Ca7Ge3N2 (space group Cmmm)
functional: r2SCAN
unscreened Drude plasma frequency ħω_p: 1.89 eV
lowest of the three principal unscreened plasma energies: 0.46 eV
energy of the lowest-lying plasmon: 7.87 eV
αs (opaque sample): 64 %
visible transmittance T_vis at a film thickness of 10 nm: 39 %
width of the hyperbolic region: 0.27 eV

Ir3 Ti2 V1 (space group Pmmm), Mössbauer hyperfine parameters of 193Ir
functional: r2SCAN
mean IS (vs. metallic Ir): 1.27 mm/s

ordered CdGeAs1.5P0.5 (space group C2)
functional: r2SCAN
magnetic moment per atom: 0.00 μB/atom

B1 Ni1 Rh1 (space group C2/m)
functional: r2SCAN
spectral reflectance R(λ) at 450 nm: 46 %
spectral reflectance R(λ) at 550 nm: 53 %
spectral reflectance R(λ) at 633 nm: 56 %
spectral reflectance R(λ) at 650 nm: 56 %

C15 LaMg2 (space group Fd-3m)
functional: r2SCAN
absorptive part of the interband relative permittivity at 0.5 eV: 83
absorptive part of the interband relative permittivity at 0.75 eV: 72
absorptive part of the interband relative permittivity at 1 eV: 47
absorptive part of the interband relative permittivity at 1.25 eV: 30
absorptive part of the interband relative permittivity at 1.5 eV: 25
absorptive part of the interband relative permittivity at 2 eV: 16

Bi2 Np1 Rb2 S6 (space group C2/m)
functional: r2SCAN+rVV10 shifted to the HSE06 gap
refractive index at 589 nm normal to the ab plane: 2.35
n (λ = 589 nm, E at 8° to b): 2.70
refractive index at 589 nm in a direction 8° from the a axis: 2.70

Fr2NaIrF6 (space group Fm-3m)
functional: r2SCAN
main component Vzz of the EFG tensor at Fr: 0.00 ×10²¹ V/m²
main component Vzz of the EFG tensor at Na: 0.00 ×10²¹ V/m²
main component Vzz of the EFG tensor at Ir: 0.00 ×10²¹ V/m²
main component Vzz of the EFG tensor at F: 15.8 ×10²¹ V/m²
asymmetry parameter η of the F EFG tensor: 0.00

Li1 Pd1 Zr1 (space group P4/nmm)
functional: r2SCAN
theoretical band gap Eg: 0.00 eV

Nb5AlSn2 (space group I4/mcm)
functional: r2SCAN
resistivity–mean free path product along the worst axis: 24.6 ×10⁻¹⁶ Ω m²

L12 TiCo3, (001) in-plane biaxial strain of -1.5%
functional: PBEsol
remark: doubtful: the cells may be in different spin or electronic states, so their differences needn't come from the stated change; without LO-TO splitting
highest-frequency Γ mode without LO–TO splitting: 297 cm-1

O4 Rb5 Sc1 (space group Pmmn)
functional: HSE06
theoretical direct band gap: 3.12 eV
theoretical Eg^SOC: 3.12 eV

HfTi2Au (space group P4/mmm)
functional: HSE06
lowest q = 0 optical phonon frequency ν_opt (minus sign if imaginary): 69.33 cm-1

Al1 Bi1 Cd2 O6 (space group R3)
functional: M11-L
theoretical band gap Eg: 0.85 eV

K2 Li2 Sn1 Te4 (space group Fmm2)
functional: r2SCAN+rVV10
average QTAIM atomic volume of K: 22.3 Å^3
average QTAIM atomic volume of Li: 4.0 Å^3
average QTAIM atomic volume of Sn: 24.4 Å^3
average QTAIM atomic volume of Te: 50.9 Å^3

aluminum boron oxynitride glass (Al0.52B0.48O1.018N0.321)
functional: r2SCAN+rVV10
remark: a learned potential made the glass
cv (harmonic, 100 K): 0.242 J/g·K
cv (harmonic, 150 K): 0.414 J/g·K
cv (harmonic, 200 K): 0.571 J/g·K
cv (harmonic, 250 K): 0.707 J/g·K
cv (harmonic, 300 K): 0.821 J/g·K
cv (harmonic, 400 K): 0.993 J/g·K

ordered Ga0.875Al0.125N (space group P3m1)
functional: HSE06
theoretical Eg^SOC: 3.48 eV
density: 5.79 g/cm³
energy relative to competing phases: 2 meV/atom